Simulation summary

TlLuBeF₆ in P2₁/m
functional: r²SCAN shifted to the HSE06 gap + spin-orbit coupling
direct absorption edge (α = 1 μm⁻¹): 6.39 eV
theoretical optical absorption onset relative to Eg: 0.14 eV
direct absorption edge (α = 10 μm⁻¹): 6.39 eV
α_dir(589 nm): 0.00 per μm
theoretical maximum power conversion efficiency of a 0.5 μm thick solar cell from direct absorption: 0.0 %

BaSn₂Te₃ (110) in Pmc2₁, 4.1 Å thick layer
functional: HSE06 hybrid DFT
valence band maximum below the vacuum level: 4.99 eV

BaSi₇N₁₀ in Pc, K substituting for Ba (KBa)
functional: DD-RSH-CAM
remark: further charges may be stable
(0/1−) defect level above the top of the valence band: 1.46 eV
(0/1−) defect level below the bottom of the conduction band: 4.84 eV

Na₃DyCl₆ in P2₁/c, antisite Dy on the Na sublattice (DyNa), crystallographic site 4e, x/a = 0.21, y/b = 0.09, z/c = 0.74
functional: r²SCAN+rVV10 with HSE06 band edges
ZPL for capture of a valence-band hole (initial charge state +1): 4.91 eV
average phonon energy ⟨ħω⟩ for hole trapping at a defect of charge +1: 22 meV
PL peak position for radiative hole capture by the +1 charge state: 3.38 eV

CaRh₃SnSi in P6̄m2
functional: r2SCAN meta-GGA
Rh–Si nearest-neighbor distance: 2.44 Å
Rh–Sn nearest-neighbor distance: 2.58 Å
Ca–Sn nearest-neighbor distance: 3.33 Å

PtIn₆Bi₂ in P6̄2m
functional: HSE06 hybrid DFT
theoretical band gap Eg: 0.00 eV

MnInAlS₄ in I4̄, 300 K
functional: r2SCAN meta-GGA
phonon thermal conductivity in the a direction inside one 100 nm grain: 3.4 W/m·K
lattice thermal conductivity κL of an individual 100 nm crystallite along the b axis: 3.4 W/m·K
c-axis κph within one 100 nm crystallite: 3.8 W/m·K

orthorhombic LaInO₃
functional: r2SCAN meta-GGA
remark: with a line 94% as strong at 252 cm⁻¹
phonon frequency with the largest IR intensity: 341 cm⁻¹

Ca₂AgCoN₂ in Pmmm
functional: r²SCAN shifted to the HSE06 gap
refractive index na at 589 nm: 4.04
refractive index along the b axis at 589 nm: 3.52
refractive index for 589 nm light polarised parallel to the c-axis: 2.81

Cs₂CrBr₂Cl₂ in Cmce
functional: r²SCAN+U+rVV10
average spin moment per Cr atom including induced moments: 4 μ_B

KSbSe2 in P-1, neutral Se vacancy, Se-rich
functional: r²SCAN+rVV10
ΔEf: 1.45 eV

KCd₂Zn₂As₂P in R3̄m
functional: r2SCAN meta-GGA
density-of-states mass of conduction electrons: 0.088 mₑ
electron effective density of states (Nc) at room temperature: 6.6e+17 per cm³
energy separation to the next conduction band: 0.49 eV
mh*: 0.54 mₑ
density-of-states mass md* for holes: 1.2 mₑ
effective density of states in the valence band at room temperature: 3.1e+19 per cm³

Cu₂AuAsSe₄ in I4̄2m
functional: r2SCAN meta-GGA
Cu 3d orbital occupancy per atom: 9.7
occupied Cu 3d band center relative to the Fermi level: -2.37 eV
Au 5d orbital occupancy per atom: 9.7
occupied Au 5d band center relative to the Fermi level: -3.75 eV
As 4s orbital occupancy per atom: 1.7
occupied As 4s band center relative to the Fermi level: -12.42 eV

Rb2EuBr5 in Pnma
functional: r²SCAN+rVV10
electric field gradient Vzz at Rb: -1.87 ×10²¹ V/m²
Rb quadrupolar asymmetry parameter ηQ: 0.84
Rb quadrupolar coupling magnitude: 6.04 MHz
highest ν_NQR(Rb): 3.36 MHz

MgCdGe₂As₄ in I4̄
functional: HSE06 + spin-orbit coupling
intrinsic Saa(600 K): -652 uV/K
intrinsic Saa(900 K): -427 uV/K
c-axis Seebeck coefficient αc (undoped, T = 600 K): -557 uV/K
c-axis Seebeck coefficient αc (undoped, T = 900 K): -374 uV/K

CsNpWO₆ in Imma
functional: r²SCAN+U
magnetic moment per atom: 0.00 Bohr magnetons per atom

Y₃AlO₆ in Cmc2₁, Mg substituting for Al (MgAl), under the most favorable growth conditions for the defect
functional: r²SCAN with HSE06 band edges
remark: further charges may be stable
midgap formation energy: -0.21 eV

ZrSiO₄ in I4₁/amd, CB electrons
functional: PBEsol on HSE06 bands
300 K charge-carrier drift mobility parallel to the a-axis: 6.8 cm2/V·s
300 K charge-carrier drift mobility parallel to the c-axis: 1.8 cm2/V·s

Ca₂La₄Ti₅O₁₈ in R3̄m
functional: r²SCAN shifted to the HSE06 gap
RI at 589 nm (polarization ⊥ c): 2.34
refractive index for 589 nm light polarised parallel to the c-axis: 2.30

Mg8CuAu2 in C2/m
functional: r2SCAN meta-GGA
CIE L*: 92
a*: -1
CIELAB b*: 5
CIELAB chroma: 5

(H₃O)Fe₂O(AsF₆)₃F₂ in C2/m
functional: r²SCAN+U+rVV10
maximum magnetic moment on an individual atom: 3.74 μ_B
spontaneous magnetization: 0.00 T
FM stabilisation energy against the most favourable competing order: -229 meV per magnetic atom

CaNiAl₆ in P4/mmm
functional: r2SCAN meta-GGA
remark: metallic, and in good metals electrons carry most of the heat
B/G: 1.69
longitudinal speed of sound: 7.05 km/s
transverse elastic wave velocity vt: 4.05 km/s
Debye sound velocity vD: 4.50 km/s
Debye temperature (ΘD): 509 K
amorphous limit of the lattice thermal conductivity: 1.2 W/m·K

BaMgAsF in P4/nmm, F monovacancy (VF), under the most favorable growth conditions for the defect
functional: r²SCAN with HSE06 band edges
remark: further charges may be stable
midgap formation energy: -0.17 eV

Cr₄AlTe₈ in F4̄3m
functional: PBEsol+DMFT
largest long-lived d-shell local moment in the paramagnetic state: 3.369 μ_B
largest instantaneous d-shell magnetic moment: 3.582 μ_B